Computed values

* Co2SnTa4Se12 (space group C2/m): r2SCAN+rVV10 V_zz(Co) -4.77 ×10²¹ V/m², EFG asymmetry (Co) 0.50, modulus of the cobalt nuclear quadrupole coupling e²Qq/h 48.5 MHz, highest-frequency Co NQR line 10.1 MHz, V_zz(Sn) -5.20 ×10²¹ V/m², EFG asymmetry (Sn) 0.35
* Sr3MnTi2O9 (space group P-3m1, trigonal): r2SCAN+U V_zz(Mn) 0.057 ×10²¹ V/m², EFG asymmetry (Mn) 0.62, modulus of the manganese nuclear quadrupole coupling e²Qq/h 0.456 MHz, highest-frequency Mn NQR line 0.129 MHz, V_zz(Ti) -0.08 ×10²¹ V/m², EFG asymmetry (Ti) 0.03
* Y4SiCBi (space group Cmcm): r2SCAN V_zz(Si) -2.14 ×10²¹ V/m², EFG asymmetry (Si) 0.03, V_zz(C) 0.89 ×10²¹ V/m², EFG asymmetry (C) 0.05, V_zz(Bi) -21.8 ×10²¹ V/m², EFG asymmetry (Bi) 0.18
* Sb(HF2)F4 (space group C2/m, monoclinic): r2SCAN+rVV10 V_zz(Sb) 26.9 ×10²¹ V/m², EFG asymmetry (Sb) 0.05, modulus of the antimony nuclear quadrupole coupling e²Qq/h 354 MHz, highest-frequency Sb NQR line 106 MHz, V_zz(H) 0.98 ×10²¹ V/m², EFG asymmetry (H) 0.23
* Bi2ZnF8 (space group C2/m): r2SCAN V_zz(Bi) -17.5 ×10²¹ V/m², EFG asymmetry (Bi) 0.11, modulus of the bismuth nuclear quadrupole coupling e²Qq/h 178 MHz, highest-frequency Bi NQR line 29.7 MHz, V_zz(Zn) -3.49 ×10²¹ V/m², EFG asymmetry (Zn) 0.18
* Sr2GeS4 (space group Pnma, orthorhombic): r2SCAN+rVV10 V_zz(Ge) -1.49 ×10²¹ V/m², EFG asymmetry (Ge) 0.55, modulus of the germanium nuclear quadrupole coupling e²Qq/h 7.08 MHz, highest-frequency Ge NQR line 1.15 MHz
* Ho5Re2O12 (space group C2/m): r2SCAN V_zz(Re) 22.4 ×10²¹ V/m², EFG asymmetry (Re) 0.56, modulus of the rhenium nuclear quadrupole coupling e²Qq/h 1050 MHz, highest-frequency Re NQR line 299 MHz
* Ca2Zn3Al6 (space group P-62m, hexagonal): r2SCAN V_zz(Ca) -0.45 ×10²¹ V/m², EFG asymmetry (Ca) 0.00, modulus of the calcium nuclear quadrupole coupling e²Qq/h 0.442 MHz, highest-frequency Ca NQR line 0.095 MHz, V_zz(Zn) 2.51 ×10²¹ V/m², EFG asymmetry (Zn) 0.56
* La5TaN6 (space group C2/m, monoclinic): r2SCAN V_zz(Ta) 9.47 ×10²¹ V/m², EFG asymmetry (Ta) 0.04, modulus of the tantalum nuclear quadrupole coupling e²Qq/h 726 MHz, highest-frequency Ta NQR line 156 MHz
* LaMgMnSnO6 (space group Pc, monoclinic): r2SCAN+U V_zz(Sn) -9.00 ×10²¹ V/m², EFG asymmetry (Sn) 0.26
* HfNb2In (space group P4/mmm, tetragonal): r2SCAN V_zz(Hf) -22.7 ×10²¹ V/m², EFG asymmetry (Hf) 0.00, modulus of the hafnium nuclear quadrupole coupling e²Qq/h 1848 MHz, highest-frequency Hf NQR line 396 MHz, V_zz(Nb) 3.98 ×10²¹ V/m², EFG asymmetry (Nb) 0.28
* Sr2PtRhN2 (space group Pmmm, orthorhombic): r2SCAN V_zz(Sr) -4.20 ×10²¹ V/m², EFG asymmetry (Sr) 0.00, modulus of the strontium nuclear quadrupole coupling e²Qq/h 31.0 MHz, highest-frequency Sr NQR line 5.17 MHz, V_zz(Rh) -14.6 ×10²¹ V/m², EFG asymmetry (Rh) 0.13
* NdCo2As2 (space group I4/mmm, tetragonal): r2SCAN V_zz(Co) -3.10 ×10²¹ V/m², EFG asymmetry (Co) 0.00, modulus of the cobalt nuclear quadrupole coupling e²Qq/h 31.4 MHz, highest-frequency Co NQR line 6.74 MHz, V_zz(As) 13.7 ×10²¹ V/m², EFG asymmetry (As) 0.00
* CaZrPt2As2 (space group P63/mmc, hexagonal): r2SCAN V_zz(Ca) 0.47 ×10²¹ V/m², EFG asymmetry (Ca) 0.00, modulus of the calcium nuclear quadrupole coupling e²Qq/h 0.466 MHz, highest-frequency Ca NQR line 0.100 MHz, V_zz(Zr) 3.15 ×10²¹ V/m², EFG asymmetry (Zr) 0.00
* TiRhPdIn (space group I-4m2): r2SCAN V_zz(Ti) -0.23 ×10²¹ V/m², EFG asymmetry (Ti) 0.00, modulus of the titanium nuclear quadrupole coupling e²Qq/h 1.38 MHz, highest-frequency Ti NQR line 0.295 MHz, V_zz(Rh) -3.58 ×10²¹ V/m², EFG asymmetry (Rh) 0.00
* Bi2FeSbO8 (space group Cmmm, orthorhombic): r2SCAN+U V_zz(Sb) 6.69 ×10²¹ V/m², EFG asymmetry (Sb) 0.70, modulus of the antimony nuclear quadrupole coupling e²Qq/h 87.8 MHz, highest-frequency Sb NQR line 24.4 MHz